Calculated properties

Ni1 Si4 Zr1 [R-3m, #166] was studied in DFT-PBE, where its unit cell volume (hexagonal axes) equals 286.8 Å³, its number of atoms in the cell equals 18 and its volume per atom equals 15.93 Å³.
C1 Ge1 N2 O1 [P21, #4] was studied in PET-MAD-S 1.6 (machine-learned potential), where its cell volume V equals 95.08 Å³, its number of atoms in the cell equals 10 and its volume per atom equals 9.508 Å³.
Within DFT-PBE, Ca2 Mg1 N6 Si3 [P1, #1] is found to have a volume of the conventional unit cell of 144.1 Å³ and a number of atoms in the cell of 12.
TlLiCu2Br4 [I222] was studied in vdW-DF-C09, where its unit cell volume (16 atoms) equals 414.2 Å³ and its volume per atom equals 25.89 Å³.
O32 Pb2 Ta15 [R-3, #148] was studied in DFT-HSE06, where its cell volume V (hexagonal axes) equals 1883 Å³, its number of atoms in the cell equals 147 and its volume per atom equals 12.81 Å³.
Within DFT-r2SCAN, Rb2W2O7 [P21/c] is found to have a unit-cell volume of 340.8 Å³ and a number of atoms in the cell of 22.
Within DFT-PBEsol, hexagonal diamond (C) is found to have a unit-cell volume of 22.55 Å³ and a number of atoms in the cell of 4.
Ag1 Cu1 Sb1 [F-43m, #216] was studied in DFT-r2SCAN, where its volume of the unit cell (12 atoms) equals 233.5 Å³.